r²SCAN predicts that trigonal Rb₂Ge₄O₇ (space group P-3m1) has an electron mass (in the ab plane) of 0.72 m_e and an electron mass (along c) of 1.2 m_e.